First-principles data

Task: estimate the r2SCAN result for Cu2CdSnO4 (space group No. 107).
Answer: volume of the conventional unit cell (16 atoms) 203.8 Å³ and volume per atom 12.74 Å³

Task: estimate the r2SCAN result for Pt3Cu4 (space group No. 160).
Answer: volume of the conventional unit cell (hexagonal axes) 280.9 Å³, number of atoms in the cell 21 and volume per atom 13.38 Å³

Q: What does PET-MAD-S 1.6 (machine-learned potential) give for In3Ga5As8 (space group P3m1)?
A: The volume of the conventional unit cell (16 atoms) is 399.1 Å³.

Q: What does PET-OMat-S (machine-learned potential) give for MnCo3 (space group C2/m)?
A: The volume of the conventional unit cell (8 atoms) is 87.32 Å³.